In2W2O5 [P21/c] | PET-MAD, harmonic, on a structure that the potential relaxed and DFT didn't | upper-to-lower edge frequency ratio of the lowest phonon band gap (machine-learning potential, 1 if no gap) 1.08 | ZPE (MLIP) 58.9 meV per atom | harmonic lattice entropy at 298 K from ML force field phonons 208.8 J/(mol K)
Bi2Cu2O5 [P42/m] | PET-OMat, harmonic, on a structure that the potential relaxed and DFT didn't | upper-to-lower edge frequency ratio of the lowest phonon band gap (machine-learning potential, 1 if no gap) 1 | ZPE (MLIP) 46.2 meV per atom | harmonic lattice entropy at 298 K from ML force field phonons 252.0 J/(mol K)
orthorhombic Tl2HgS2 [Pnnm, orthorhombic] | a learned potential, harmonic, on a structure that the potential relaxed and DFT didn't | upper-to-lower edge frequency ratio of the lowest phonon band gap (machine-learning potential, 1 if no gap) 1.46 | ZPE (MLIP) 22.4 meV per atom | harmonic lattice entropy at 298 K from ML force field phonons 242.0 J/(mol K)
rhombohedral Na4LiAgAl2F12 [R3, rhombohedral] | a learned potential, harmonic, on a structure that the potential relaxed and DFT didn't | upper-to-lower edge frequency ratio of the lowest phonon band gap (machine-learning potential, 1 if no gap) 1.17 | ZPE (MLIP) 53.7 meV per atom | harmonic lattice entropy at 298 K from ML force field phonons 484 J/(mol K)
monoclinic Na2MgMnF6 [P2_1/c, monoclinic] | a learned potential, harmonic, on a structure that the potential relaxed and DFT didn't | upper-to-lower edge frequency ratio of the lowest phonon band gap (machine-learning potential, 1 if no gap) 1 | ZPE (MLIP) 48.1 meV per atom | harmonic lattice entropy at 298 K from ML force field phonons 246 J/(mol K)
monoclinic CrIrSi2 [P2_1/c, monoclinic] | PET-OMat, harmonic, on a structure that the potential relaxed and DFT didn't | upper-to-lower edge frequency ratio of the lowest phonon band gap (machine-learning potential, 1 if no gap) 1 | ZPE (MLIP) 46.6 meV per atom | harmonic lattice entropy at 298 K from ML force field phonons 98.4 J/(mol K)
monoclinic In3WN5 [P2_1, monoclinic] | PET-MAD, harmonic, on a structure that the potential relaxed and DFT didn't | upper-to-lower edge frequency ratio of the lowest phonon band gap (machine-learning potential, 1 if no gap) 1.12 | ZPE (MLIP) 66.1 meV per atom | harmonic lattice entropy at 298 K from ML force field phonons 204.3 J/(mol K)
BaSnNbN3 [Pna21] | PET-MAD, harmonic, on a structure that the potential relaxed and DFT didn't | upper-to-lower edge frequency ratio of the lowest phonon band gap (machine-learning potential, 1 if no gap) 1.04 | ZPE (MLIP) 57.3 meV per atom | harmonic lattice entropy at 298 K from ML force field phonons 154.2 J/(mol K)
monoclinic NiTi2V2N3 [P2_1/m, monoclinic] | PET-OMat, harmonic, on a structure that the potential relaxed and DFT didn't | upper-to-lower edge frequency ratio of the lowest phonon band gap (machine-learning potential, 1 if no gap) 1.17 | ZPE (MLIP) 63.0 meV per atom | harmonic lattice entropy at 298 K from ML force field phonons 154.4 J/(mol K)
orthorhombic SrCu3O3 [Cmmm, orthorhombic] | PET-OMat, harmonic, on a structure that the potential relaxed and DFT didn't | upper-to-lower edge frequency ratio of the lowest phonon band gap (machine-learning potential, 1 if no gap) 1.04 | ZPE (MLIP) 45.0 meV per atom | harmonic lattice entropy at 298 K from ML force field phonons 191.1 J/(mol K)
orthorhombic FeNi2Au [Cmcm, orthorhombic] | PET-OMat, harmonic, on a structure that the potential relaxed and DFT didn't | upper-to-lower edge frequency ratio of the lowest phonon band gap (machine-learning potential, 1 if no gap) 1 | ZPE (MLIP) 31.9 meV per atom | harmonic lattice entropy at 298 K from ML force field phonons 134.4 J/(mol K)
hexagonal Zr2TlC [P6_3/mmc, hexagonal] | a learned potential, harmonic, on a structure that the potential relaxed and DFT didn't | upper-to-lower edge frequency ratio of the lowest phonon band gap (machine-learning potential, 1 if no gap) 1.03 | ZPE (MLIP) 48.1 meV per atom | harmonic lattice entropy at 298 K from ML force field phonons 113.6 J/(mol K)